Mg<sub>3</sub>Ga<sub>2</sub>N<sub>4</sub> (P4<sub>2</sub>/n, no. 86) / DFT-r2SCAN / formation energy: -0.73 eV/atom
TlSb<sub>3</sub>F<sub>18</sub> (P-3, no. 147) / r²SCAN+rVV10 / energy above the hull (EAH): 0.0 meV per atom / crystal binding energy relative to isolated atoms: 3.61 eV/atom / ρ: 4.78 g cm⁻³ / SOC-corrected formation energy: -2.381 eV/atom
Mg<sub>2</sub>Ni<sub>5</sub>GaB<sub>2</sub> (P4/mbm, no. 127) / DFT-r2SCAN / Bader volume averaged over Mg sites: 5.1 Å3 / Bader volume averaged over Ni sites: 13.6 Å3 / Bader volume averaged over Ga sites: 13.7 Å3 / Bader volume averaged over B sites: 8.7 Å3
Rh2AgZn3 (Cmmm) / DFT-r2SCAN / colour parameter L*: 79 / color coordinate a*: -1 / yellowness (b*): 6 / C*: 6
Zn<sub>2</sub>InSb<sub>2</sub> (I4/mmm, no. 139) / r²SCAN+rVV10 / R at λ = 450 nm: 61 % / R at λ = 550 nm: 45 % / R at λ = 633 nm: 47 % / R at λ = 650 nm: 48 %
orthorhombic perovskite SrSnO<sub>3</sub> (Pnma, no. 62), O vacancy, Wyckoff position 4c at (0.49, 0.25, 0.57) / r²SCAN with HSE06 band edges (remark: further charges may be stable) / PL FWHM (300 K, hole capture, initial charge +1): 0.60 eV
Ca<sub>3</sub>Mg<sub>3</sub>In<sub>2</sub>Ga(10-10) slab (P-62m, no. 189), top layer Ca, then In / DFT-r2SCAN / isotropic part of the surface stress tensor (positive for tension): 0.4 N/m
Fm-3m TiN(100) on R3c LiTaO3(11-20) / r²SCAN+rVV10 (remark: this method failed a lab check: work of separation) / W<sub>sep</sub>: 1.75 J m-2
Ca8Mg2Pd (C2/m) / DFT-r2SCAN (remark: metallic, and in good metals electrons carry most of the heat) / K/μ: 2.31 / longitudinal wave velocity: 4.19 km s⁻¹ / sound velocity v<sub>T</sub> (shear mode): 2.19 km s⁻¹ / average sound speed v<sub>avg</sub>: 2.45 km s⁻¹ / Debye temperature T<sub>D</sub>: 224 K / minimum phonon thermal conductivity: 0.45 W/mK
Ca<sub>2</sub>RuZn<sub>6</sub>(0001) slab (P-3m1, no. 164), film thickness 17.4 Å / DFT (LDA) (remark: doubtful: it includes the strain energy of another functional's geometry) / surface energy: 1.25 J m-2
LiCdGa<sub>3</sub>As<sub>4</sub> (P-43m, no. 215) / r²SCAN+rVV10 / V/N: 22.0 Å³/atom
C<sub>11</sub>H<sub>10</sub>N<sub>2</sub>O<sub>3</sub>S (P-1, no. 2) / r²SCAN+rVV10 / energy separation between the two highest valence bands: 0.17 eV